LaPdBN (space group P4/nmm) was studied in DFT-r2SCAN, where its energy above hull (E_hull) equals 50 meV/atom, its cohesive energy (E_coh) equals 5.87 eV per atom, its electronic density of states at the Fermi level N(EF) equals 0.39 per eV per atom, its Sommerfeld constant without mass enhancement equals 3.68 mJ/(mol K²) and its mass per unit volume equals 7.74 g/cc. Within DFT-r2SCAN, HoPdSn (space group Pnma) (remark: 4f levels left out) is found to have an energy above hull (E_hull) of 10 meV/atom, an electronic density of states at the Fermi level N(EF) of 0.41 per eV per atom, a Sommerfeld constant without mass enhancement of 2.91 mJ/(mol K²), a mass per unit volume of 9.95 g/cc and an E_form (SOC) of -0.976 eV per atom. Mn3ZnC2 (space group P6_3/mmc) was studied in DFT-r2SCAN, where its energy above hull (E_hull) equals 73 meV/atom, its cohesive energy (E_coh) equals 4.42 eV per atom, its electronic density of states at the Fermi level N(EF) equals 0.36 per eV per atom, its Sommerfeld constant without mass enhancement equals 5.10 mJ/(mol K²) and its mass per unit volume equals 6.72 g/cc. Y6Si2BiTe3 (space group C2/m) was studied in r2SCAN+rVV10, where its energy above hull (E_hull) equals 11 meV/atom, its cohesive energy (E_coh) equals 5.16 eV per atom, its electronic density of states at the Fermi level N(EF) equals 0.21 per eV per atom, its Sommerfeld constant without mass enhancement equals 5.9 mJ/(mol K²), its mass per unit volume equals 5.79 g/cc and its E_form (SOC) equals -1.344 eV per atom. Within DFT-r2SCAN, YZr2Cu (space group P4mm) is found to have an energy above hull (E_hull) of 73 meV/atom, a cohesive energy (E_coh) of 4.90 eV per atom, an electronic density of states at the Fermi level N(EF) of 0.97 per eV per atom, a Sommerfeld constant without mass enhancement of 9.16 mJ/(mol K²) and a mass per unit volume of 6.22 g/cc. VNi2Ir2 (space group C2/m) was studied in DFT-r2SCAN, where its energy above hull (E_hull) equals 98 meV/atom, its cohesive energy (E_coh) equals 5.90 eV per atom, its electronic density of states at the Fermi level N(EF) equals 1.27 per eV per atom, its Sommerfeld constant without mass enhancement equals 15.00 mJ/(mol K²), its mass per unit volume equals 14.69 g/cc and its E_form (SOC) equals -0.265 eV per atom. Within DFT-r2SCAN, Sr3Au2In4 (space group C2/m) is found to have an energy above hull (E_hull) of 14 meV/atom, a cohesive energy (E_coh) of 3.11 eV per atom, an electronic density of states at the Fermi level N(EF) of 0.46 per eV per atom, a Sommerfeld constant without mass enhancement of 9.81 mJ/(mol K²), a mass per unit volume of 7.35 g/cc and an E_form (SOC) of -0.695 eV per atom. Ba3Mg2Au4In2 (space group P-3m1) was studied in DFT-r2SCAN, where its energy above hull (E_hull) equals 103 meV/atom, its cohesive energy (E_coh) equals 3.15 eV per atom, its electronic density of states at the Fermi level N(EF) equals 0.61 per eV per atom, its Sommerfeld constant without mass enhancement equals 15.8 mJ/(mol K²), its mass per unit volume equals 7.41 g/cc and its E_form (SOC) equals -0.612 eV per atom.